hexagonal NaNd₃GeS₇ [P6₃] was studied in r²SCAN, where its vibrational contribution to the entropy at 50 K equals 34 J/(mol K), its vibrational contribution to the entropy at 100 K equals 113 J/(mol K), its vibrational contribution to the entropy at 200 K equals 258 J/(mol K), its vibrational contribution to the entropy at 298 K equals 362 J/(mol K), its vibrational contribution to the entropy at 600 K equals 562 J/(mol K) and its vibrational contribution to the entropy at 1000 K equals 712 J/(mol K).
Within r²SCAN, SrIrGe3 [I4mm] is found to have a vibrational contribution to the entropy at 50 K of 21.5 J/(mol K), a vibrational contribution to the entropy at 100 K of 68.5 J/(mol K), a vibrational contribution to the entropy at 200 K of 140.0 J/(mol K), a vibrational contribution to the entropy at 298 K of 186.5 J/(mol K), a vibrational contribution to the entropy at 600 K of 271.5 J/(mol K) and a vibrational contribution to the entropy at 1000 K of 335.0 J/(mol K).
Within PBEsol+DMFT, Nb4AuSiC2 [P-6m2] is found to have an electronic specific heat coefficient of 11.544 mJ/(mol K²).
monoclinic Ba₂PdSi [P2₁/m] was studied in r2SCAN, harmonic, where its upper-to-lower edge frequency ratio of the lowest phonon band gap (r2SCAN, 1 if no gap) equals 1.61, its DFT-r2SCAN zero point energy equals 20.3 meV per atom and its vibrational entropy S_vib at 298 K (r2SCAN) equals 186.4 J/(mol K).
Within PBEsol+DMFT, the (110) facet of tetragonal TiNi₈ [I4/mmm] (15.8 Å film) is found to have an electronic specific heat coefficient of 83.259 mJ/(mol K²).
monoclinic Sn₂BiF [P2₁/m] was studied in PET-MAD, harmonic, on a structure that the potential relaxed and DFT didn't, where its edge ratio ν_high/ν_low of the lowest-lying vibrational band gap predicted by an ML potential (1 for a gapless spectrum) equals 1, its vibrational zero-point energy calculated with a machine learning force field equals 23.0 meV per atom and its vibrational entropy at 298 K from a machine-learning potential equals 171.6 J/(mol K).
orthorhombic ZnNbF₆ [Pnma] was studied in PET-OMat, harmonic, at constant volume, on a structure that the potential relaxed and DFT didn't, where its harmonic phonon heat capacity at 298 K calculated with a machine-learned potential equals 171.2 J/(mol K).
RuNi2Pt2Pd [P4/mmm] (-1% biaxial strain in the (001) plane) was studied in PBEsol+DMFT, where its electronic specific heat coefficient equals 32.994 mJ/(mol K²).
tetragonal Y₄SiS₃ [I4/mmm] was studied in r²SCAN, where its ΔE_hull equals 0.0 meV per atom, its atomization energy per atom equals 5.75 eV atom⁻¹, its D(EF) equals 0.31 per eV per atom, its unrenormalised electronic heat capacity coefficient equals 5.92 mJ/(mol K²) and its ρ_calc equals 4.49 g cm⁻³.
Within r²SCAN, rynersonite (CaTa₂O₆) is found to have a heat capacity Cv at 50 K of 23.4 J/(mol K), a heat capacity Cv at 100 K of 68.4 J/(mol K), a heat capacity Cv at 200 K of 135.0 J/(mol K), a heat capacity Cv at 298 K of 170.1 J/(mol K), a heat capacity Cv at 600 K of 207.0 J/(mol K) and a heat capacity Cv at 1000 K of 217.8 J/(mol K).
tetragonal Zn₃CoN [P4/mmm] (-2% uniaxial strain along [001]) was studied in PBEsol+DMFT, where its electronic specific heat coefficient equals 9.485 mJ/(mol K²).
Within r²SCAN, Y2ZrIr3 [P-3m1] is found to have a ΔE_hull of 65 meV per atom, an atomization energy per atom of 6.74 eV atom⁻¹, a D(EF) of 0.56 per eV per atom, an unrenormalised electronic heat capacity coefficient of 7.92 mJ/(mol K²), a ρ_calc of 12.15 g cm⁻³ and a formation enthalpy with spin-orbit coupling of -0.834 eV atom⁻¹.
Within r²SCAN, tetragonal EuPt₂Si₂ [P4/nmm] is found to have a ΔE_hull of 0.0 meV per atom, an atomization energy per atom of 5.65 eV atom⁻¹, a D(EF) of 0.68 per eV per atom, an unrenormalised electronic heat capacity coefficient of 8.00 mJ/(mol K²), a ρ_calc of 11.17 g cm⁻³ and a formation enthalpy with spin-orbit coupling of -1.065 eV atom⁻¹.
Within r²SCAN, Sc2Rh4ZnAl [P4/mmm] is found to have a ΔE_hull of 0.0 meV per atom, an atomization energy per atom of 5.36 eV atom⁻¹, a D(EF) of 0.32 per eV per atom, an unrenormalised electronic heat capacity coefficient of 6.08 mJ/(mol K²) and a ρ_calc of 8.34 g cm⁻³.
cubic CaTiZnGa [F-43m] (on the lattice of CaScZnGa) was studied in PBEsol+DMFT, where its electronic specific heat coefficient equals 24.428 mJ/(mol K²).
samsonite (Ag₄MnSb₂S₆) was studied in r²SCAN, where its heat capacity Cv at 50 K equals 133 J/(mol K), its heat capacity Cv at 100 K equals 216 J/(mol K), its heat capacity Cv at 200 K equals 285 J/(mol K), its heat capacity Cv at 298 K equals 304 J/(mol K), its heat capacity Cv at 600 K equals 318 J/(mol K) and its heat capacity Cv at 1000 K equals 322 J/(mol K).
Within r²SCAN, orthorhombic YPt₄Al [Cmmm] is found to have a ΔE_hull of 42 meV per atom, an atomization energy per atom of 6.14 eV atom⁻¹, a D(EF) of 0.30 per eV per atom, an unrenormalised electronic heat capacity coefficient of 4.26 mJ/(mol K²), a ρ_calc of 14.15 g cm⁻³ and a formation enthalpy with spin-orbit coupling of -1.041 eV atom⁻¹.
Within r2SCAN+DMFT at 600 K with a fixed double counting, 2H-VS₂ (double counting: fixed, bands: r2scan, kelvin: 600) is found to have a relative DMFT spectral weight of the magnetic ions at the poorer gap edge (taken as 0 for no gap or a gap set by a wide band) of 0.00 % and an electronic heat capacity coefficient by DMFT of 10.8 mJ/(mol K²).
Within PBEsol+DMFT, tetragonal V₅S₄ [I4/m] is found to have an electronic specific heat coefficient of 18.972 mJ/(mol K²).
Within r²SCAN, monoclinic Li₂CeThSe₄ [P2/m] is found to have a ΔE_hull of 64 meV per atom, an atomization energy per atom of 4.70 eV atom⁻¹, a D(EF) of 0.54 per eV per atom, an unrenormalised electronic heat capacity coefficient of 10.16 mJ/(mol K²), a ρ_calc of 5.87 g cm⁻³ and a formation enthalpy with spin-orbit coupling of -1.796 eV atom⁻¹.
Within PET-OMAD-S (machine-learned potential), YInP2O8 [I-4m2] is found to have a linear CTE α_avg (300 K) of 5.665 ppm/°C, a CTE perpendicular to c at 300 K of 5.462 ppm/°C, a linear thermal expansion coefficient parallel to the c axis at 300 K of 6.071 ppm/°C, a Grüneisen γ(300 K) of 0.925, a heat capacity at 300 K under constant pressure of 204.5 J/(mol K) and a standard entropy at 298.15 K of 199.6 J/(mol K).
Within PBEsol+DMFT, Mo2Ir3Co3 [Pm] is found to have an electronic specific heat coefficient of 29.568 mJ/(mol K²).
orthorhombic Zr₃TaC₄ [Cmmm] was studied in r²SCAN, where its vibrational contribution to the entropy at 50 K equals 6.4 J/(mol K), its vibrational contribution to the entropy at 100 K equals 30.4 J/(mol K), its vibrational contribution to the entropy at 200 K equals 89.6 J/(mol K), its vibrational contribution to the entropy at 298 K equals 142.4 J/(mol K), its vibrational contribution to the entropy at 600 K equals 260.8 J/(mol K) and its vibrational contribution to the entropy at 1000 K equals 357.6 J/(mol K).
Within r2SCAN, harmonic, orthorhombic DyCoB₄ [Pbam] is found to have a vibrational entropy S_vib at 298 K (r2SCAN) of 85.8 J/(mol K), a r2SCAN maximum zone-center phonon frequency without the nonanalytic correction of 936 cm^-1, a r2SCAN imaginary soft-mode frequency (most negative value, 0 if none) of 0 cm^-1, a lowest zone-centre optical mode frequency calculated with r2SCAN (negative if imaginary) of 101 cm^-1, an average phonon frequency (r2SCAN) of 471 cm^-1 and a DFT-r2SCAN zero point energy of 87.6 meV per atom.
hexagonal Zr₃PtAu₂Al₃ [P-62m] was studied in r²SCAN, where its ΔE_hull equals 0.0 meV per atom, its atomization energy per atom equals 5.38 eV atom⁻¹, its D(EF) equals 0.32 per eV per atom, its unrenormalised electronic heat capacity coefficient equals 6.84 mJ/(mol K²), its ρ_calc equals 9.55 g cm⁻³ and its formation enthalpy with spin-orbit coupling equals -0.923 eV atom⁻¹.
Within r2SCAN+rVV10, glassy Hf₀.₇₆Y₀.₁₈La₀.₀₆O₁.₂₇₆N₀.₄₀₃ (remark: a learned potential made the glass) is found to have a vibrational contribution to the entropy at 300 K of 2.57 k_B per atom and an E_ZPE of 64.6 meV per atom.
Within r²SCAN, YPd4Au8 [I4/mmm] is found to have a ΔE_hull of 53 meV per atom, an atomization energy per atom of 3.98 eV atom⁻¹, a D(EF) of 0.30 per eV per atom, an unrenormalised electronic heat capacity coefficient of 9.4 mJ/(mol K²), a ρ_calc of 14.73 g cm⁻³ and a formation enthalpy with spin-orbit coupling of -0.292 eV atom⁻¹.
orthorhombic Mo₃IrB₃ [Cmcm] was studied in r²SCAN, where its ΔE_hull equals 49 meV per atom, its atomization energy per atom equals 6.52 eV atom⁻¹, its D(EF) equals 0.51 per eV per atom, its unrenormalised electronic heat capacity coefficient equals 8.47 mJ/(mol K²), its ρ_calc equals 11.03 g cm⁻³ and its formation enthalpy with spin-orbit coupling equals -0.434 eV atom⁻¹.
cubic ZrFe₂Sn [Fm-3m] (on the lattice of ZrRu2Sn) was studied in PBEsol+DMFT, where its electronic specific heat coefficient equals 4.408 mJ/(mol K²).
Within r²SCAN, hexagonal SmRh₃Si₂ [P6/mmm] is found to have a ΔE_hull of 45 meV per atom, a D(EF) of 0.24 per eV per atom, an unrenormalised electronic heat capacity coefficient of 3.36 mJ/(mol K²) and a ρ_calc of 8.86 g cm⁻³.
Within r²SCAN, cubic FeZrTe [F-43m] is found to have a vibrational contribution to the entropy at 50 K of 5.7 J/(mol K), a vibrational contribution to the entropy at 100 K of 24.9 J/(mol K), a vibrational contribution to the entropy at 200 K of 62.7 J/(mol K), a vibrational contribution to the entropy at 298 K of 89.4 J/(mol K), a vibrational contribution to the entropy at 600 K of 139.8 J/(mol K) and a vibrational contribution to the entropy at 1000 K of 177.6 J/(mol K).
Within r2SCAN+rVV10, trigonal RbMgScCl₆ [P-31c] is found to have a vibrational contribution to the entropy at 50 K of 53.1 J/(mol K), a vibrational contribution to the entropy at 100 K of 127.8 J/(mol K), a vibrational contribution to the entropy at 200 K of 245.7 J/(mol K), a vibrational contribution to the entropy at 298 K of 326.7 J/(mol K), a vibrational contribution to the entropy at 600 K of 477.9 J/(mol K) and a vibrational contribution to the entropy at 1000 K of 591.3 J/(mol K).